* CaLa2MnO6 (space group No. 148): PBEsol+SOC largest spin moment on one atom 2.680 μB, largest orbital moment on one atom, in size 0.023 μB
* Ag3VF7 (space group Cm), on the lattice of Ag3MnF7: GGA-PBEsol largest spin moment on one atom 0.834 μB
* Ag2Cr3S8Ta (space group No. 166), magnetic moments in a 120° arrangement: LDA largest spin moment on one atom 2.452 μB, energy relative to the parallel start 21.55 meV per Cr atom
* CrRbSe2 (space group No. 166), (11-20) facet, 3.8 Å thick film: HISS largest spin moment on one atom 3.241 μB
* MnTiF6 (manganese(II) hexafluorotitanate) (space group No. 225), under uniaxial strain of -2% in the [111] direction: r²SCAN largest spin moment on one atom 4.400 μB, energy relative to the unstrained cell 0.794 meV/atom, uniaxial stress, positive in tension -0.803 GPa
* Br2CuF2K2 (space group No. 12): HSE06 largest spin moment on one atom 0.767 μB
* Br5I3V4 (space group No. 8): LDA+U (remark: not the ground state) largest spin moment on one atom 2.724 μB
* Ba2MnS6U (space group No. 225), under uniaxial strain of +0.5% in the [110] direction: LDA+U largest spin moment on one atom 4.112 μB
* RbCrF6 (space group R-3): HSEsol largest spin moment on one atom 0.886 μB
* Cu3TeF8 (space group C222), on the lattice of Ag3TeF8: r2SCAN-L largest spin moment on one atom 0.392 μB
* Cr3Se4 (space group No. 2), ε_biax = +3% in the (001) plane: HSE06 largest spin moment on one atom 3.448 μB [experimental value: unstrained Cr3Se4 (C2/m): ordered moment = 4 μB (for Cr, 4.2 K, Cr I site)]
* La2O9W2 (space group No. 2), substitutional Hf impurity at the La site (site 2 of 2), on 1 of 4 sublattice sites: r2SCAN+D3(BJ) (remark: doubtful: the result may have an error that comes from the set-up or the analysis) largest spin moment on one atom 0.224 μB
* Sr2TiRuO6 (space group Fm-3m): HSEsol largest spin moment on one atom 1.280 μB